DFT results

Compound  Theory  Remark  300 K min. thermal conductivity (Cahill-Pohl) [W/m-K]  High-temperature k_min from the Cahill model [W/m-K]  Longitudinal wave velocity [km/s]  Shear wave velocity [km/s]
glassy lanthanum silicon oxide (Si/(La+Si) = 0.41)  r²SCAN+rVV10  a learned potential made the glass  0.79  0.86  4.67  2.30
glassy tantalum tungsten oxide (W/(Ta+W) = 0.15)  r²SCAN+rVV10  a learned potential made the glass  0.68  0.72  3.70  2.10
amorphous Sb54Se46  r²SCAN+rVV10  a learned potential made the glass; its conductivities tend to be high  0.29  0.29  2.45  1.32
glassy C:H (48 at.% H, 1.716 g/cc)  r²SCAN+rVV10  a learned potential made the glass  1.8  2.8  8.56  4.53